DFT (LDA) gives Al2PtV in P4/mmm, #123 a unit cell volume (Z = 1) of 55.12 Å³. PET-MAD-S 1.6 (machine-learned potential) predicts that SnY4La2SiC2 in I4/mmm, #139 has a unit cell volume of 487.4 Å³, a number of formula units Z of 2 and a volume per atom of 24.37 Å³. r2SCAN+rVV10 predicts that ThTl3Cl7 in Cm, #8 has a unit cell volume (Z = 2) of 666.8 Å³ and a volume per atom of 30.31 Å³. MACE-MPA-0 (machine-learned potential) predicts that In2AuCa in Cmcm, #63 has a unit cell volume (Z = 4) of 391.9 Å³ and a volume per atom of 24.50 Å³. DFT-r2SCAN gives Na2S2O6 in Fdd2, #43 a unit cell volume (Z = 8) of 1369 Å³. DFT-r2SCAN predicts that Au8Cu in I4/mmm has a unit cell volume (Z = 2) of 304.9 Å³. DFT-r2SCAN predicts that CdAg2SiS3Te in Pm, #6 has a unit cell volume (Z = 2) of 390.8 Å³. DFT-r2SCAN gives ordered Mg1.5Cd0.5SnO4 in Pm, #6 a unit cell volume of 162.1 Å³, a number of atoms in the cell of 14 and a volume per atom of 11.58 Å³. DFT-r2SCAN predicts that CaCrO4 in I41/amd has a unit cell volume of 326.9 Å³, a number of formula units Z of 4 and a volume per atom of 13.62 Å³. DFT-PBEsol gives Pb5Mg2S5Se2 in Cm, #8 a unit cell volume (Z = 2) of 672.9 Å³. rVV10 gives ordered TiTa0.5Nb0.5N2 in Pmm2, #25 a unit cell volume of 83.41 Å³ and a number of atoms in the cell of 8. AM05 gives Ga2AgV in P4/mmm, #123 a unit cell volume of 59.03 Å³ and a number of formula units Z of 1. DFT-PBEsol predicts that TaRuPb2O6 in P4/mmm, #123 has a unit cell volume of 127.3 Å³, a number of formula units Z of 1 and a volume per atom of 12.73 Å³. r2SCAN+rVV10 predicts that W2AgYO8 in C2/m, #12 has a unit cell volume of 601.0 Å³, a number of formula units Z of 4 and a volume per atom of 12.52 Å³. DFT-r2SCAN predicts that Dy3NpO8 in I4/mmm has a unit cell volume (Z = 2) of 294.7 Å³. r2SCAN+rVV10 gives RbKBr2 in P4/mmm a unit cell volume of 151.0 Å³ and a number of atoms in the cell of 4. PET-OMat-S (machine-learned potential) predicts that NbAsTe in C2/m, #12 has a unit cell volume of 253.2 Å³, a number of formula units Z of 4 and a volume per atom of 21.10 Å³. DFT-PBEsol predicts that In2Ag3I5 in C2/m, #12 has a unit cell volume (Z = 2) of 613.9 Å³. DFT-PBEsol predicts that Li3H2At in I4/mmm, #139 has a unit cell volume of 175.6 Å³ and a number of atoms in the cell of 12. MACE-MPA-0 (machine-learned potential) gives GaAg3Sr in I4mm, #107 (remark: doubtful: it relaxed to a cell whose proportions differ from the given one's by over 8%) a unit cell volume (Z = 2) of 235.6 Å³. DFT-PBE gives Sn2Cu3Ag3 in R-3m, #166 a unit cell volume (hexagonal axes, 24 atoms) of 412.7 Å³. DFT-r2SCAN gives MnNiLi2O4 in Imma, #74 a unit cell volume (32 atoms) of 273.0 Å³ and a volume per atom of 8.530 Å³. DFT-r2SCAN predicts that InSc2Y3N6 in C2/m, #12 has a unit cell volume of 319.2 Å³ and a number of formula units Z of 2. r2SCAN+rVV10 gives CuRhHf4 in P4/mmm, #123 a unit cell volume (Z = 1) of 110.6 Å³. MACE-MPA-0 (machine-learned potential) gives Cu3AgGa4O8 in R-3m a unit cell volume (hexagonal axes) of 564.5 Å³ and a number of atoms in the cell of 48. rev-vdW-DF2 predicts that ZrSSe in C2/m, #12 has a unit cell volume of 287.5 Å³ and a number of atoms in the cell of 12. r2SCAN+rVV10 gives C20H14F2N2 in P2_1/c, #14 a unit cell volume (Z = 2) of 736.4 Å³. r2SCAN+rVV10 predicts that Cu9Na in P-3, #147 has a unit cell volume of 440.4 Å³ and a number of formula units Z of 3. DFT-PBEsol gives AlLaO3 in Imma, #74 a unit cell volume (Z = 4) of 215.9 Å³ and a volume per atom of 10.80 Å³. HSE06+D3 gives LaTlI in P4/nmm, #129 a unit cell volume (Z = 2) of 183.4 Å³. DFT-PBEsol gives rock-salt GaN in Fm-3m a unit cell volume of 75.12 Å³ and a number of atoms in the cell of 8. MACE-MPA-0 (machine-learned potential) gives Pb2SSe in R-3m, #166 a unit cell volume (hexagonal axes) of 344.6 Å³ and a number of formula units Z of 3.